DFT results

## NiCr2Te4 (C2/m)
r2SCAN results
remark: other calculations of this phase find no net moment
total magnetization: 7.15 μB per formula unit

## Na₂Zn₆O₇ (P6̄, #174)
r2SCAN results
total magnetization: 0.00 μB per formula unit

## MoBO4 (I-4)
rSCAN results
remark: another spin order may be lower
total magnetization: 1.00 μB per formula unit

## Ti₄FeCo₃ (P4/mmm, #123)
PBEsol results
total magnetization: 2.28 μB per formula unit

## K₃Ce₂ZrS₆ (C2/m, #12)
r²SCAN+rVV10 results
total magnetization: 0.00 μB per formula unit

## RbLiHfF₆ (F4̄3m, #216)
PBE results
total magnetization: 0.00 μB per formula unit

## Co₃RhNi₂ (P3m1, #156)
r2SCAN results
remark: another spin order may be lower
total magnetization: 7.69 μB per formula unit

## Rb₂NbVO₆ (Pmc2₁, #26)
r2SCAN results
total magnetization: 0.00 μB per formula unit

## Rb₃CaCr₂Br₉ (P3̄m1, #164)
r²SCAN+U+rVV10 results
total magnetization: 8.00 μB per formula unit

## Ca₃LaAu₂ (P2₁/m, #11)
r2SCAN results
total magnetization: 0.00 μB per formula unit

## GaPuCl₅ (C2/c, #15)
r²SCAN+rVV10 results
total magnetization: 0.00 μB per formula unit

## Sc₂Mg₆SnC (P3m1, #156)
r2SCAN results
total magnetization: 0.53 μB per formula unit

## In17AlMo3O36 (P1)
HSE06 results
total magnetization: 0.00 μB per formula unit

## YbP (Fm-3m)
rVV10 results
total magnetization: 0.00 μB per formula unit

## CuNiV₂O₇ (Cc, #9)
PBEsol results
remark: doubtful: two programs disagree under PBEsol; another spin order may be lower
total magnetization: 3.00 μB per formula unit

## LaNiCd (P6̄2m, #189)
r2SCAN results
total magnetization: 0.00 μB per formula unit

## stannite-type Cu₂ZnSiTe₄
HSEsol results
total magnetization: 0.00 μB per formula unit

## Sr₉Sn₃O₂ (P3̄m1, #164)
r2SCAN results
total magnetization: 0.00 μB per formula unit

## Ni14AlSb (P4/mmm)
r2SCAN results
total magnetization: 7.7 μB per formula unit

## K₅VO₄ (Pmmn, #59)
PBE+U results
remark: another spin order may be lower
total magnetization: 2.0 μB per formula unit

## La2MoO6 (C2/c)
r²SCAN+U results
total magnetization: 0.00 μB per formula unit

## LuYCo₈C₈ (P4̄m2, #115)
PBE results
total magnetization: 0.00 μB per formula unit

## double perovskite Sr₂NdTaO₆
r2SCAN results
remark: 4f moments left out
total magnetization: 0.00 μB per formula unit

## YBeSi (P6̄m2, #187)
r2SCAN results
total magnetization: 0.00 μB per formula unit